Simulation summary

DFT (LDA) gives O<sub>6</sub>Sn<sub>2</sub>Te (P-31m, no. 162) a hole conductivity effective mass (directional harmonic mean) of 3.182 m_e.

DFT-HSE06 predicts that I<sub>5</sub>TlZn<sub>2</sub> (C2, no. 5) (remark: doubtful) has a hole conductivity effective mass (directional harmonic mean) of 1.977 m_e.

DFT-r2SCAN predicts that Hg<sub>2</sub>MgS<sub>2</sub>Se<sub>4</sub>Zn<sub>3</sub> (Cm, no. 8) has a hole conductivity effective mass (directional harmonic mean) of 0.296 m_e.

DFT-PBEsol predicts that tetragonal O<sub>3</sub>PbTi (applied [110]–[001] shear of +0.75%) (remark: doubtful: it relaxed to a cell whose proportions differ from the given one's by over 8%) has a hole conductivity effective mass (directional harmonic mean) of 0.477 m_e, a strain energy of 0.122 meV per atom and a shear component of the stress tensor of 0.410 GPa.

HSE06+D3(BJ) gives C<sub>4</sub>H<sub>8</sub>N<sub>10</sub>O<sub>8</sub> (P-1, no. 2) (+0.8% (010) biaxial strain) (remark: doubtful) a hole conductivity effective mass (directional harmonic mean) of 7.538 m_e.

DFT-r2SCAN gives BaFeO<sub>6</sub>SrY (F-43m, no. 216) (remark: doubtful) a hole conductivity effective mass (directional harmonic mean) of 1.371 m_e.

r2SCAN+D3(BJ)-ATM+SOC gives Sc2In3N5 (R3m) a hole conductivity effective mass (directional harmonic mean) of 0.533 m_e.

DFT-PBEsol gives GeSi<sub>5</sub> (P2/c, no. 13) a hole conductivity effective mass (directional harmonic mean) of 0.200 m_e.

DFT (LDA) predicts that LuO<sub>6</sub>Sc<sub>2</sub>Y (P-3m1, no. 164) (remark: doubtful) has a hole conductivity effective mass (directional harmonic mean) of 0.904 m_e.

DFT-PBEsol gives ordered Cd<sub>0.5</sub>Hg<sub>0.25</sub>Zn<sub>0.25</sub>S (Cm, no. 8) a hole conductivity effective mass (directional harmonic mean) of 0.239 m_e, an isotropic shear modulus μ (Hill approximation) of 19.97 GPa, an E<sub>Hill</sub> of 54.29 GPa, a Hill-averaged Poisson ratio of 0.359 and a longitudinal sound speed in the polycrystalline material of 4.068 km/s.

DFT-r2SCAN gives AgC<sub>2</sub>N<sub>3</sub> (Pnma, no. 62) a hole conductivity effective mass (directional harmonic mean) of 1.223 m_e.

r2SCAN+D3(BJ) predicts that CdSe<sub>7</sub>Zn<sub>6</sub> (R3m, no. 160) (+0.75% (0001) biaxial strain) has a hole conductivity effective mass (directional harmonic mean) of 0.442 m_e, a strain energy of 0.999 meV per atom and a mean in-plane stress σ<sub>∥</sub> (positive = tensile) of 0.917 GPa.

DFT-r2SCAN predicts that PS<sub>2</sub>Sc (Cm, no. 8) has a hole conductivity effective mass (directional harmonic mean) of 0.950 m_e, an isotropic shear modulus μ (Hill approximation) of 13.80 GPa, an E<sub>Hill</sub> of 34.52 GPa, a Hill-averaged Poisson ratio of 0.251 and a longitudinal sound speed in the polycrystalline material of 4.138 km/s.

TASK predicts that Pb2CdS2Se (P-3m1) has a hole conductivity effective mass (directional harmonic mean) of 0.468 m_e.

optB88-vdW predicts that β-cristobalite O<sub>2</sub>Si (I-42d, no. 122) ((100) plane strained biaxially by +2.4%, remaining dimensions unchanged) has a hole conductivity effective mass (directional harmonic mean) of 2.270 m_e.

vdW-DF-cx predicts that HfS<sub>6</sub>Zr<sub>2</sub> (C2/m, no. 12) has a hole conductivity effective mass (directional harmonic mean) of 0.772 m_e.

DFT-r2SCAN predicts that As<sub>2</sub>Ga<sub>3</sub>In<sub>3</sub>P<sub>4</sub> (P3m1, no. 156) has a hole conductivity effective mass (directional harmonic mean) of 0.200 m_e.

SOGGA gives I2Br (C2) (-1% uniaxial strain along [100]) (remark: doubtful) a hole conductivity effective mass (directional harmonic mean) of 0.965 m_e.

DFT-r2SCAN predicts that ordered Cd<sub>0.5</sub>Zn<sub>0.5</sub>S<sub>0.5</sub>Se<sub>0.5</sub> (R3m, no. 160) (applied [1-100]–[0001] shear of +3.38%) has a hole conductivity effective mass (directional harmonic mean) of 0.375 m_e, a strain energy of 1.456 meV per atom and a shear component of the stress tensor of 0.580 GPa.

Measurements on unstrained SiC (phase not stated) find a hole mass of 1 m_e (mean value). DFT-PBEsol gives 87R-SiC (R3m) (+1.6% biaxial strain in the (0001) plane) (remark: doubtful: the result may have an error that comes from the set-up or the analysis) a hole conductivity effective mass (directional harmonic mean) of 0.591 m_e.

DFT-PBEsol gives La<sub>4</sub>O<sub>12</sub>Ti<sub>3</sub> (R-3, no. 148) a hole conductivity effective mass (directional harmonic mean) of 1.250 m_e.

r2SCAN+rVV10 gives ordered GeSe<sub>0.75</sub>Te<sub>0.25</sub> (Pm, no. 6) (uniaxial strain ∥ [010]: -1.6%) a hole conductivity effective mass (directional harmonic mean) of 0.394 m_e, a strain energy of 1.146 meV per atom and a uniaxial stress (+ tensile, − compressive) of -0.951 GPa.

rev-vdW-DF2 gives ordered MoTe<sub>1.75</sub>Se<sub>0.25</sub> (Cm, no. 8) (-1.2% (100) biaxial strain) (remark: doubtful) a hole conductivity effective mass (directional harmonic mean) of 0.807 m_e.

r2SCAN+D3(BJ)-ATM predicts that CCl3F3Si (C2/m) (+2.4% uniaxial strain along [100], other dimensions held) (remark: doubtful) has a hole conductivity effective mass (directional harmonic mean) of 2.781 m_e.

DFT-r2SCAN gives HfO<sub>6</sub>PtSr<sub>2</sub> (Fm-3m, no. 225) (at 10 GPa) (remark: doubtful) a hole conductivity effective mass (directional harmonic mean) of 1.585 m_e.

DFT-r2SCAN predicts that Ca1 N1 O2 Ta1 (P4mm, No. 99) (remark: doubtful) has a hole conductivity effective mass (directional harmonic mean) of 0.721 m_e.

DFT-r2SCAN gives CuScSe<sub>2</sub> (P3m1, no. 156) a hole conductivity effective mass (directional harmonic mean) of 0.398 m_e, an isotropic shear modulus μ (Hill approximation) of 31.75 GPa, an E<sub>Hill</sub> of 83.50 GPa, an elastic stiffness constant C<sub>11</sub> of 127.2 GPa and an elastic stiffness constant C<sub>12</sub> of 53.14 GPa.

r2SCAN-L gives CdO<sub>4</sub>Sc<sub>2</sub> (R3m, no. 160) a hole conductivity effective mass (directional harmonic mean) of 1.603 m_e.

HLE16 gives ordered Mg<sub>0.5</sub>Zn<sub>0.5</sub>S<sub>0.75</sub>Te<sub>0.25</sub> (R3m, no. 160) a hole conductivity effective mass (directional harmonic mean) of 0.554 m_e.

DFT-r2SCAN gives Li4Sc2Al2Se3S5 (P1) a hole conductivity effective mass (directional harmonic mean) of 1.725 m_e.

DFT-r2SCAN gives Cd<sub>2</sub>PbSSe<sub>2</sub> (P3m1, no. 156) a hole conductivity effective mass (directional harmonic mean) of 0.461 m_e.

DFT-HSE06 gives CdCl3 (C2) (remark: doubtful) a hole conductivity effective mass (directional harmonic mean) of 3.798 m_e.